Computed values

a-Sc0.29Ti0.27Zr0.25La0.19Ox by r²SCAN+rVV10 (remark: a learned potential made the glass) => harmonic lattice specific heat CV at 500 K 0.598 J g⁻¹ K⁻¹, harmonic lattice specific heat CV at 600 K 0.618 J g⁻¹ K⁻¹
a-Hf0.64La0.36Ox by r²SCAN+rVV10 (remark: a learned potential made the glass) => harmonic lattice specific heat CV at 100 K 0.132 J g⁻¹ K⁻¹, harmonic lattice specific heat CV at 150 K 0.190 J g⁻¹ K⁻¹, harmonic lattice specific heat CV at 200 K 0.234 J g⁻¹ K⁻¹, harmonic lattice specific heat CV at 250 K 0.265 J g⁻¹ K⁻¹, harmonic lattice specific heat CV at room temperature 0.288 J g⁻¹ K⁻¹, harmonic lattice specific heat CV at 400 K 0.316 J g⁻¹ K⁻¹
amorphous Si63C23H14 at 2.222 g/cm³ by r²SCAN+rVV10 (remark: a learned potential made the glass) => harmonic lattice specific heat CV at 100 K 0.252 J g⁻¹ K⁻¹, harmonic lattice specific heat CV at 150 K 0.431 J g⁻¹ K⁻¹, harmonic lattice specific heat CV at 200 K 0.581 J g⁻¹ K⁻¹, harmonic lattice specific heat CV at 250 K 0.699 J g⁻¹ K⁻¹, harmonic lattice specific heat CV at room temperature 0.790 J g⁻¹ K⁻¹, harmonic lattice specific heat CV at 400 K 0.913 J g⁻¹ K⁻¹
Ni–P amorphous alloy (82 at.% Ni and 18 at.% P) by DFT (r2SCAN) (remark: a learned potential made the glass) => harmonic lattice specific heat CV at 100 K 0.240 J g⁻¹ K⁻¹, harmonic lattice specific heat CV at 150 K 0.327 J g⁻¹ K⁻¹, harmonic lattice specific heat CV at 200 K 0.375 J g⁻¹ K⁻¹, harmonic lattice specific heat CV at 250 K 0.403 J g⁻¹ K⁻¹, harmonic lattice specific heat CV at room temperature 0.420 J g⁻¹ K⁻¹, harmonic lattice specific heat CV at 400 K 0.438 J g⁻¹ K⁻¹
amorphous indium zinc oxide (Zn/(In+Zn) = 0.36) by r²SCAN+rVV10 (remark: a learned potential made the glass) => harmonic lattice specific heat CV at 500 K 0.449 J g⁻¹ K⁻¹, harmonic lattice specific heat CV at 600 K 0.461 J g⁻¹ K⁻¹
amorphous magnesium silicon oxynitride (Mg0.5Si0.5O0.75N0.5) by r²SCAN+rVV10 (remark: a learned potential made the glass) => harmonic lattice specific heat CV at 500 K 1.02 J g⁻¹ K⁻¹, harmonic lattice specific heat CV at 600 K 1.08 J g⁻¹ K⁻¹
Fe–Si–B–P amorphous alloy (80 at.% Fe, 7 at.% Si, 8 at.% B and 5 at.% P) by DFT (r2SCAN) (remark: a learned potential made the glass) => harmonic lattice specific heat CV at 100 K 0.239 J g⁻¹ K⁻¹, harmonic lattice specific heat CV at 150 K 0.338 J g⁻¹ K⁻¹, harmonic lattice specific heat CV at 200 K 0.394 J g⁻¹ K⁻¹, harmonic lattice specific heat CV at 250 K 0.427 J g⁻¹ K⁻¹, harmonic lattice specific heat CV at room temperature 0.448 J g⁻¹ K⁻¹, harmonic lattice specific heat CV at 400 K 0.471 J g⁻¹ K⁻¹
amorphous Si95Y5 oxynitride with 70% N by r²SCAN+rVV10 (remark: a learned potential made the glass) => harmonic lattice specific heat CV at 100 K 0.175 J g⁻¹ K⁻¹, harmonic lattice specific heat CV at 150 K 0.319 J g⁻¹ K⁻¹, harmonic lattice specific heat CV at 200 K 0.451 J g⁻¹ K⁻¹, harmonic lattice specific heat CV at 250 K 0.567 J g⁻¹ K⁻¹, harmonic lattice specific heat CV at room temperature 0.665 J g⁻¹ K⁻¹, harmonic lattice specific heat CV at 400 K 0.812 J g⁻¹ K⁻¹
amorphous Si79Ti13Al8 oxide by r²SCAN+rVV10 (remark: a learned potential made the glass) => harmonic lattice specific heat CV at 100 K 0.265 J g⁻¹ K⁻¹, harmonic lattice specific heat CV at 150 K 0.413 J g⁻¹ K⁻¹, harmonic lattice specific heat CV at 200 K 0.536 J g⁻¹ K⁻¹, harmonic lattice specific heat CV at 250 K 0.640 J g⁻¹ K⁻¹, harmonic lattice specific heat CV at room temperature 0.726 J g⁻¹ K⁻¹, harmonic lattice specific heat CV at 400 K 0.857 J g⁻¹ K⁻¹
Co–Nb–Si amorphous alloy (68 at.% Co, 16 at.% Nb and 16 at.% Si) by DFT (r2SCAN) (remark: a learned potential made the glass) => harmonic lattice specific heat CV at 100 K 0.217 J g⁻¹ K⁻¹, harmonic lattice specific heat CV at 150 K 0.298 J g⁻¹ K⁻¹, harmonic lattice specific heat CV at 200 K 0.341 J g⁻¹ K⁻¹, harmonic lattice specific heat CV at 250 K 0.366 J g⁻¹ K⁻¹, harmonic lattice specific heat CV at room temperature 0.381 J g⁻¹ K⁻¹, harmonic lattice specific heat CV at 400 K 0.397 J g⁻¹ K⁻¹
a-Hf0.59Ge0.22Ta0.19Ox by r²SCAN+rVV10 (remark: a learned potential made the glass) => harmonic lattice specific heat CV at 100 K 0.129 J g⁻¹ K⁻¹, harmonic lattice specific heat CV at 150 K 0.190 J g⁻¹ K⁻¹, harmonic lattice specific heat CV at 200 K 0.238 J g⁻¹ K⁻¹, harmonic lattice specific heat CV at 250 K 0.274 J g⁻¹ K⁻¹, harmonic lattice specific heat CV at room temperature 0.302 J g⁻¹ K⁻¹, harmonic lattice specific heat CV at 400 K 0.338 J g⁻¹ K⁻¹
a-Al0.5Si0.38Zr0.12Ox by r²SCAN+rVV10 (remark: a learned potential made the glass) => harmonic lattice specific heat CV at 100 K 0.225 J g⁻¹ K⁻¹, harmonic lattice specific heat CV at 150 K 0.374 J g⁻¹ K⁻¹, harmonic lattice specific heat CV at 200 K 0.501 J g⁻¹ K⁻¹, harmonic lattice specific heat CV at 250 K 0.606 J g⁻¹ K⁻¹, harmonic lattice specific heat CV at room temperature 0.690 J g⁻¹ K⁻¹, harmonic lattice specific heat CV at 400 K 0.811 J g⁻¹ K⁻¹
a-Sb–Te–S (7 at.% Sb, 43 at.% Te and 50 at.% S) by r²SCAN+rVV10 (remark: a learned potential made the glass) => harmonic lattice specific heat CV at 100 K 0.216 J g⁻¹ K⁻¹, harmonic lattice specific heat CV at 150 K 0.254 J g⁻¹ K⁻¹, harmonic lattice specific heat CV at 200 K 0.275 J g⁻¹ K⁻¹, harmonic lattice specific heat CV at 250 K 0.287 J g⁻¹ K⁻¹, harmonic lattice specific heat CV at room temperature 0.294 J g⁻¹ K⁻¹, harmonic lattice specific heat CV at 400 K 0.302 J g⁻¹ K⁻¹
a-Ta0.41Hf0.27Zr0.27Al0.05Ox by r²SCAN+rVV10 (remark: a learned potential made the glass) => harmonic lattice specific heat CV at 100 K 0.133 J g⁻¹ K⁻¹, harmonic lattice specific heat CV at 150 K 0.200 J g⁻¹ K⁻¹, harmonic lattice specific heat CV at 200 K 0.253 J g⁻¹ K⁻¹, harmonic lattice specific heat CV at 250 K 0.292 J g⁻¹ K⁻¹, harmonic lattice specific heat CV at room temperature 0.322 J g⁻¹ K⁻¹, harmonic lattice specific heat CV at 400 K 0.361 J g⁻¹ K⁻¹
amorphous Hf62Nb23Sc10Zr5 oxide by r²SCAN+rVV10 (remark: a learned potential made the glass) => harmonic lattice specific heat CV at 100 K 0.135 J g⁻¹ K⁻¹, harmonic lattice specific heat CV at 150 K 0.205 J g⁻¹ K⁻¹, harmonic lattice specific heat CV at 200 K 0.259 J g⁻¹ K⁻¹, harmonic lattice specific heat CV at 250 K 0.300 J g⁻¹ K⁻¹, harmonic lattice specific heat CV at room temperature 0.330 J g⁻¹ K⁻¹, harmonic lattice specific heat CV at 400 K 0.369 J g⁻¹ K⁻¹
amorphous silicon lanthanum oxynitride (Si0.63La0.37O1.275N0.36) by r²SCAN+rVV10 (remark: a learned potential made the glass) => harmonic lattice specific heat CV at 100 K 0.191 J g⁻¹ K⁻¹, harmonic lattice specific heat CV at 150 K 0.282 J g⁻¹ K⁻¹, harmonic lattice specific heat CV at 200 K 0.355 J g⁻¹ K⁻¹, harmonic lattice specific heat CV at 250 K 0.414 J g⁻¹ K⁻¹, harmonic lattice specific heat CV at room temperature 0.462 J g⁻¹ K⁻¹, harmonic lattice specific heat CV at 400 K 0.532 J g⁻¹ K⁻¹
amorphous Si91Sr9 oxide by r²SCAN+rVV10 (remark: a learned potential made the glass) => harmonic lattice specific heat CV at 100 K 0.256 J g⁻¹ K⁻¹, harmonic lattice specific heat CV at 150 K 0.394 J g⁻¹ K⁻¹, harmonic lattice specific heat CV at 200 K 0.509 J g⁻¹ K⁻¹, harmonic lattice specific heat CV at 250 K 0.605 J g⁻¹ K⁻¹, harmonic lattice specific heat CV at room temperature 0.686 J g⁻¹ K⁻¹, harmonic lattice specific heat CV at 400 K 0.811 J g⁻¹ K⁻¹
amorphous Hf50Ba24Si18Zr8 oxynitride with 22% N by r²SCAN+rVV10 (remark: a learned potential made the glass) => harmonic lattice specific heat CV at 500 K 0.358 J g⁻¹ K⁻¹, harmonic lattice specific heat CV at 600 K 0.370 J g⁻¹ K⁻¹
a-Ge–As–Sb–S (21 at.% Ge, 14 at.% As, 27 at.% Sb and 38 at.% S) by r²SCAN+rVV10 (remark: a learned potential made the glass) => harmonic lattice specific heat CV at 100 K 0.221 J g⁻¹ K⁻¹, harmonic lattice specific heat CV at 150 K 0.273 J g⁻¹ K⁻¹, harmonic lattice specific heat CV at 200 K 0.301 J g⁻¹ K⁻¹, harmonic lattice specific heat CV at 250 K 0.317 J g⁻¹ K⁻¹, harmonic lattice specific heat CV at room temperature 0.327 J g⁻¹ K⁻¹, harmonic lattice specific heat CV at 400 K 0.338 J g⁻¹ K⁻¹
amorphous Ge30Nb26Ta24Hf20 oxide by r²SCAN+rVV10 (remark: a learned potential made the glass) => harmonic lattice specific heat CV at 100 K 0.157 J g⁻¹ K⁻¹, harmonic lattice specific heat CV at 150 K 0.232 J g⁻¹ K⁻¹, harmonic lattice specific heat CV at 200 K 0.290 J g⁻¹ K⁻¹, harmonic lattice specific heat CV at 250 K 0.334 J g⁻¹ K⁻¹, harmonic lattice specific heat CV at room temperature 0.367 J g⁻¹ K⁻¹, harmonic lattice specific heat CV at 400 K 0.413 J g⁻¹ K⁻¹
a-Ti0.47Zn0.34Nb0.19Ox by r²SCAN+rVV10 (remark: a learned potential made the glass) => harmonic lattice specific heat CV at 100 K 0.231 J g⁻¹ K⁻¹, harmonic lattice specific heat CV at 150 K 0.352 J g⁻¹ K⁻¹, harmonic lattice specific heat CV at 200 K 0.447 J g⁻¹ K⁻¹, harmonic lattice specific heat CV at 250 K 0.518 J g⁻¹ K⁻¹, harmonic lattice specific heat CV at room temperature 0.570 J g⁻¹ K⁻¹, harmonic lattice specific heat CV at 400 K 0.636 J g⁻¹ K⁻¹
amorphous tin gallium indium oxide (Ga/(Sn+Ga+In) = 0.29, In/(Sn+Ga+In) = 0.06) by r²SCAN+rVV10 (remark: a learned potential made the glass) => harmonic lattice specific heat CV at 100 K 0.163 J g⁻¹ K⁻¹, harmonic lattice specific heat CV at 150 K 0.246 J g⁻¹ K⁻¹, harmonic lattice specific heat CV at 200 K 0.311 J g⁻¹ K⁻¹, harmonic lattice specific heat CV at 250 K 0.360 J g⁻¹ K⁻¹, harmonic lattice specific heat CV at room temperature 0.396 J g⁻¹ K⁻¹, harmonic lattice specific heat CV at 400 K 0.443 J g⁻¹ K⁻¹
a-Al0.52P0.27B0.21Ox by r²SCAN+rVV10 (remark: a learned potential made the glass) => harmonic lattice specific heat CV at 100 K 0.269 J g⁻¹ K⁻¹, harmonic lattice specific heat CV at 150 K 0.425 J g⁻¹ K⁻¹, harmonic lattice specific heat CV at 200 K 0.562 J g⁻¹ K⁻¹, harmonic lattice specific heat CV at 250 K 0.678 J g⁻¹ K⁻¹, harmonic lattice specific heat CV at room temperature 0.774 J g⁻¹ K⁻¹, harmonic lattice specific heat CV at 400 K 0.919 J g⁻¹ K⁻¹
Ni–W–B amorphous alloy (50 at.% Ni, 28 at.% W and 22 at.% B) by DFT (r2SCAN) (remark: a learned potential made the glass) => harmonic lattice specific heat CV at 500 K 0.283 J g⁻¹ K⁻¹, harmonic lattice specific heat CV at 600 K 0.287 J g⁻¹ K⁻¹